DFT results

hexagonal Au2AlSn (P-6m2) was studied in GGA-PBEsol, where its cell volume V (4 atoms) equals 81.45 Å³ and its volume per atom equals 20.36 Å³. Within r²SCAN, hexagonal Hf2ZrV3N6 (P-62m) is found to have a cell volume V of 123.5 Å³, a number of atoms in the cell of 12 and a volume per atom of 10.29 Å³. Within GGA-PBEsol, orthorhombic Nb3V2N5 (Amm2) is found to have a cell volume V (Z = 2) of 195.3 Å³. Within r²SCAN, monoclinic Sc6InP2S3 (C2/m) is found to have a cell volume V of 462.2 Å³, a number of formula units Z of 2 and a volume per atom of 19.26 Å³. AgZrRuRh (F-43m) was studied in GGA-PBEsol, where its cell volume V (Z = 4) equals 253.9 Å³. Within GGA-PBEsol, tetragonal HfRhPtGa (I-4m2) is found to have a cell volume V (Z = 2) of 123.7 Å³. cubic Mn3Si (Fm-3m) was studied in r²SCAN, where its cell volume V (Z = 4) equals 179.8 Å³. Within r2SCAN+rVV10, orthorhombic Y5Zn2Te2 (Cmce) is found to have a cell volume V of 951.1 Å³ and a number of atoms in the cell of 36.